a (1 0 1)-oriented Sn₃La₆O₂ surface in I4/mmm, no. 139 (outermost layer La, subsurface O) was studied in r2SCAN, where its scalar surface stress ½ Tr f (positive if tensile) equals 1.2 N/m.
VHgLiO₄ in Imma, no. 74 was studied in r2SCAN+U, where its heat of formation equals -1.80 eV/atom.